First-principles data

Cu2MnGeS4 (I-42m) by PBEsol → unit cell volume (16 atoms) 296.5 Å³
Al<sub>2</sub>Ca<sub>3</sub>P<sub>4</sub> (C2/c) by r2SCAN → unit cell volume (36 atoms) 802.3 Å³
K2GeClBr3 (Immm) by AM05 → unit cell volume (Z = 2) 472.6 Å³, volume per atom 33.76 Å³
In6P3As2Sb (Pmm2) by r2SCAN → unit cell volume 337.3 Å³, number of atoms in the cell 12
Hf<sub>3</sub>MgP<sub>4</sub> (Pm-3m) by MACE-MPA-0 (machine-learned potential) → unit cell volume 143.5 Å³, number of atoms in the cell 8
As<sub>2</sub>SiSr (I-42d) by HSE06 → unit cell volume 406.3 Å³, number of formula units Z 4
HgS<sub>2</sub>Se<sub>2</sub>Zn<sub>3</sub> (Cm) by Stillinger-Weber (force field) → unit cell volume 722.0 Å³, number of formula units Z 4
Co<sub>2</sub>PdPt<sub>2</sub> (P4/mmm) by r2SCAN → unit cell volume 274.8 Å³, number of atoms in the cell 20
Mo<sub>2</sub>N<sub>3</sub>Zr (P-3m1) by PBE → unit cell volume (Z = 2) 129.0 Å³, volume per atom 10.75 Å³
RbKBaSnI6 (R3) by rev-vdW-DF2 → unit cell volume (hexagonal axes, 30 atoms) 1502 Å³, volume per atom 50.07 Å³
Pd<sub>3</sub>Sb<sub>4</sub> (C2/m) by WC → unit cell volume 301.0 Å³, number of formula units Z 2
Cl<sub>4</sub>GdNa (P-1) by r2SCAN → unit cell volume 308.5 Å³, number of formula units Z 2, volume per atom 25.71 Å³
Cu<sub>5</sub>S<sub>4</sub>Y (C2/c) by r2SCAN+rVV10 → unit cell volume (Z = 4) 664.0 Å³
CrO<sub>3</sub>Sc (Pnma) by r2SCAN → unit cell volume 198.6 Å³, number of formula units Z 4
BrClPdTe (P-1) by r2SCAN+rVV10 → unit cell volume (Z = 2) 203.9 Å³, volume per atom 25.49 Å³
Al<sub>8</sub>CuMo<sub>2</sub>Ni (P4/mmm) by PBEsol → unit cell volume 205.6 Å³, number of formula units Z 1, volume per atom 17.14 Å³